Calculated properties

Compound; Space group; System; Theory; Mean-field Néel temperature by linear response [K]
CrMnKTe₂; P4₂/mmc, No. 131; transition: Néel; PBE+U linear response, mean field; 872
FeCsF₄; P4/nmm, No. 129; -; r²SCAN linear response, mean field; 451
V₄MnO₅; C2/m, No. 12; transition: Néel; r²SCAN linear response, mean field; 1037
CrO; P4₂/mmc, No. 131; transition: Néel; r²SCAN linear response, mean field; 787
RuRbBr₆; R3̄m, No. 166; transition: Néel; r²SCAN linear response, mean field; 101
KMn3AsSe2; Immm; transition: Néel; r²SCAN linear response, mean field; 1287
CuCa₂O₃; Pmmm, No. 47; transition: Néel; PBE+U linear response, mean field; 445
ReTiBa₂O₆; R3̄m, No. 166; transition: Néel; PBE linear response, mean field; 716